Computed values

vdW-DF-C09 predicts that BaSrZnMoO6 in F-43m has a cell volume V of 512.1 Å³ and a number of formula units Z of 4.
AM05 gives brucite MgO2H2 a cell volume V (Z = 1) of 40.60 Å³ and a volume per atom of 8.120 Å³.
PET-OMAD-S (machine-learned potential) predicts that Ge in Cmcm has a cell volume V (24 atoms) of 593.3 Å³ and a volume per atom of 24.72 Å³.
DFT (PBEsol) gives MgSnO2 in Pmn21 a cell volume V (8 atoms) of 116.8 Å³.